MgLa$_{2}$SrN (space group P4/mmm) was studied in r²SCAN+rVV10, where its bulk modulus equals 50 GPa.